Within r2SCAN+rVV10, NaAl(CO₃)₂ (space group C2/c) is found to have a volume of the unit cell of 389.2 Å³ and a number of atoms in the cell of 40.